DFT results

## RuTa₅ (P4/mmm)
r2SCAN meta-GGA results
density of states at the Fermi energy including spin-orbit interaction: 0.74 per eV per atom
cohesive energy with SOC: 7.49 eV per atom

## C₄Nb₆Pt (Cmcm)
r2SCAN meta-GGA results
density of states at the Fermi energy including spin-orbit interaction: 0.42 per eV per atom
cohesive energy with SOC: 7.37 eV per atom